formula & space group & functional & result \\
\hline
ordered Zn₀.₅Mg₀.₅O & Pmmn & DFT (r2SCAN) & volume of the unit cell (8 atoms) 76.07 Å³ \\
GdY₃C₈ & Immm & DFT (PBEsol) & volume of the conventional unit cell 326.0 Å³; number of formula units Z 2 \\
Si7C & C2/m & Tersoff (force field) & unit-cell volume (Z = 4) 546.7 Å³ \\
Ba₃Er₂O₅Cl₂ & I4/mmm & DFT (r2SCAN) & unit cell volume 477.1 Å³; number of atoms in the cell 24; volume per atom 19.88 Å³ \\
MgZn3O4 & Pc & PET-OMat-S+D3(BJ) (machine-learned potential) & conventional cell volume 193.2 Å³; number of formula units Z 2 \\
Cd4Se2STe & Pm & DFT (r2SCAN) & unit cell volume 235.6 Å³; number of formula units Z 1; volume per atom 29.45 Å³ \\
Cs5CuSbAs & R3m & DFT (r2SCAN) & unit cell volume (hexagonal axes) 1006 Å³; number of formula units Z 3 \\
Ca₃MgAl₆O₁₃ & R3m & DFT (r2SCAN) & volume of the unit cell (hexagonal axes, 69 atoms) 975.7 Å³ \\
Sc₂Cu & I4/mmm & AM05 & volume of the conventional unit cell (Z = 2) 115.9 Å³ \\
K2TiMo3O12 & R-3m & DFT (r2SCAN) & unit cell volume (hexagonal axes) 801.4 Å³; number of formula units Z 3 \\
C₁₄H₁₁Cl₂NO & Cc & r2SCAN+rVV10 & unit-cell volume 1208 Å³; number of atoms in the cell 116 \\
Y₂ZrAs₃ & I4/mmm & MACE-MPA-0 (machine-learned potential) & unit cell volume 277.2 Å³; number of formula units Z 2; volume per atom 23.10 Å³ \\
Ni3IrCo4 & C222 & DFT (r2SCAN) & unit cell volume (16 atoms) 180.1 Å³ \\
Na2CuFeO4 & P-1 & r2SCAN+U & unit cell volume 85.60 Å³; number of formula units Z 1 \\
PdCo₃ & Fm-3m & EAM (force field) & volume of the unit cell 192.8 Å³; number of formula units Z 4 \\
Zr₆FeCd₅ & Immm & PET-OMat-S (machine-learned potential) & unit cell volume (Z = 2) 504.5 Å³; volume per atom 21.02 Å³ \\
LaZnPO & P4/nmm & DFT (PBE) & unit cell volume (Z = 2) 146.5 Å³; volume per atom 18.31 Å³ \\
BaMg₃Al₂Nb₂O₁₂ & I4mm & DFT (r2SCAN) & conventional cell volume (40 atoms) 515.9 Å³; volume per atom 12.90 Å³ \\
Ru6Al4SiGe & C2/m & DFT (r2SCAN) & unit cell volume (24 atoms) 314.2 Å³ \\
RuCoAl & Cmcm & HSE12 & cell volume 158.7 Å³; number of formula units Z 4 \\
NaSnTe & P-3m1 & vdW-DF3-opt2 & cell volume V (6 atoms) 224.9 Å³ \\
Sn3Te4 & Pm-3m & hybrid DFT (HSE06) & unit-cell volume 228.8 Å³; number of atoms in the cell 7 \\
MoRh₂Pd & Pmmn & DFT (r2SCAN) & cell volume V 114.2 Å³; number of formula units Z 2 \\
ordered CeSeBr₀.₅Cl₀.₅ & P-4m2 & OFR2 & unit cell volume 148.3 Å³; number of atoms in the cell 6 \\
Mg₄SSe₂Te & I-42m & PET-OMat-S (machine-learned potential) & volume of the conventional unit cell 441.6 Å³; number of formula units Z 2 \\
CdZnSn₂O₆ & R3 & PET-OMAD-S (machine-learned potential) & unit-cell volume (hexagonal axes) 364.7 Å³; number of formula units Z 3 \\
CuFe₂Sn₂ & Pmma & DFT (PBE) & cell volume V (Z = 2) 164.1 Å³ \\
LaYCo & Immm & DFT (PBEsol) & conventional cell volume (12 atoms) 295.3 Å³ \\
Hf₃AlN & Cmcm & hybrid DFT (HSE06) & unit cell volume 333.7 Å³; number of atoms in the cell 20 \\
TlLuZr₃S₈ & Cm & r2SCAN+rVV10 & unit-cell volume 620.9 Å³; number of formula units Z 2 \\
BiGe₂Te₄ & Cmcm & r2SCAN+rVV10 & unit-cell volume (28 atoms) 810.6 Å³ \\
AgAsN2 & I-42d & DFT (PBEsol) & unit cell volume 202.4 Å³; number of atoms in the cell 16; volume per atom 12.65 Å³ \\